Computed values

[r²SCAN] scheelite lutetium orthovanadate: specific heat (300 K) = 0.385 kJ/(kg K)
[r2SCAN+rVV10] hexagonal cadmium telluride: specific heat (300 K) = 0.203 kJ/(kg K)